rhombohedral AgSbTe2 (R3m); r2SCAN+rVV10; unit-cell volume (hexagonal axes): 377.4 Å³; number of atoms in the cell: 12; volume per atom: 31.45 Å³
hexagonal GaTe (P6_3/mmc); LDA; unit-cell volume: 230.9 Å³; number of atoms in the cell: 8; volume per atom: 28.86 Å³
trigonal Au3BiInNi (P3m1); PET-OMat-S (machine-learned potential); unit-cell volume (6 atoms): 120.8 Å³
bct Sn (I4/mmm); revPBE; cell volume V (2 atoms): 58.37 Å³
PrThCo4 (Pmmm); r2SCAN; unit-cell volume (6 atoms): 113.7 Å³; volume per atom: 18.95 Å³
MgCu2SiSe3Te (Cm); rVV10; cell volume V: 390.3 Å³; number of formula units Z: 2
VMoSi2Ge2 (Aem2); PET-OMat-S (machine-learned potential); unit cell volume: 340.0 Å³; number of atoms in the cell: 24
orthorhombic Cr2P4TaW (Amm2); r2SCAN; unit cell volume: 219.2 Å³; number of atoms in the cell: 16; volume per atom: 13.70 Å³
Li60Ta11VO60 (C2/m); r2SCAN; volume of the unit cell: 2537 Å³; number of formula units Z: 2
orthorhombic Hg2S5Zn3 (Imm2); Stillinger-Weber (force field); cell volume: 437.1 Å³; number of formula units Z: 2; volume per atom: 21.85 Å³
orthorhombic AuI2Rb3 (Immm); HSE06; volume of the unit cell: 598.5 Å³; number of formula units Z: 2
orthorhombic B3CNb6 (Amm2); PBEsol; conventional cell volume: 243.9 Å³; number of atoms in the cell: 20; volume per atom: 12.19 Å³
tetragonal B4GaP4Sb (I-4); PET-OMAD-S (machine-learned potential); cell volume: 281.1 Å³; number of atoms in the cell: 20; volume per atom: 14.06 Å³
B2 AgSc (Pm-3m); PET-MAD-S 1.6 (machine-learned potential); unit cell volume: 40.09 Å³; number of atoms in the cell: 2
rhombohedral CdPb3Se3Te (R3m); r2SCAN; volume of the unit cell (hexagonal axes): 694.7 Å³; number of formula units Z: 3
monoclinic N6Zn (C2); HSE06; volume of the conventional unit cell (28 atoms): 421.4 Å³
cubic MgS8Y4Zn (F-43m); PBEsol; cell volume: 1315 Å³; number of atoms in the cell: 56
tetragonal HfNi3Zr2 (P4/mmm); HSEsol; unit-cell volume: 94.20 Å³; number of formula units Z: 1
epsilon-O5PV (Cc); r2SCAN; unit cell volume: 327.3 Å³; number of formula units Z: 4
Ca2ZnF6 (P-3m1); PBEsol; unit cell volume (Z = 1): 104.5 Å³
tetragonal AsClMg4Se2 (I4/mmm); HSE06; unit-cell volume: 330.8 Å³; number of atoms in the cell: 16; volume per atom: 20.68 Å³
orthorhombic AsB4Sb3 (Amm2); PET-OMAD-S (machine-learned potential); volume of the conventional unit cell: 267.9 Å³; number of atoms in the cell: 16; volume per atom: 16.74 Å³
cubic BaKP (F-43m); HSE06; volume of the conventional unit cell: 444.8 Å³; number of formula units Z: 4
NaNiSn (Cmcm); r2SCAN; unit-cell volume: 252.7 Å³; number of formula units Z: 4
orthorhombic AsAuBa4O (Cmcm); r2SCAN+rVV10; cell volume V (Z = 4): 910.3 Å³; volume per atom: 32.51 Å³
triclinic Li3Nb16O32 (P-1); r2SCAN; volume of the conventional unit cell: 575.3 Å³; number of atoms in the cell: 51; volume per atom: 11.28 Å³
CO2 (P42/mnm); r2SCAN+D3(BJ) (remark: doubtful: two programs disagree under rVV10); unit cell volume: 83.88 Å³; number of atoms in the cell: 6; volume per atom: 13.98 Å³
orthorhombic PtRhTa (Pnma); r2SCAN; cell volume (Z = 4): 185.8 Å³; volume per atom: 15.48 Å³
orthorhombic Pb3S2Se (Cmcm); PBEsol; cell volume (Z = 4): 640.2 Å³; volume per atom: 26.67 Å³
monoclinic CoMoNi2Si4W (Cm); vdW-DF2; unit cell volume: 274.0 Å³; number of formula units Z: 2
hexagonal Ga2Sr (P6/mmm); PBEsol; conventional cell volume: 74.97 Å³; number of atoms in the cell: 3
monoclinic C4CaN4S4Sr (C2); HSE06; volume of the conventional unit cell: 525.1 Å³; number of formula units Z: 2; volume per atom: 18.75 Å³